* In<sub>3</sub>Al<sub>2</sub>P<sub>2</sub>Sb<sub>3</sub> (space group R3m), -1.5% uniaxial strain along [1-100]: PET-OMat-S (machine-learned potential) elastic strain energy 1.165 meV per atom, σ (uniaxial, tension positive) -0.816 GPa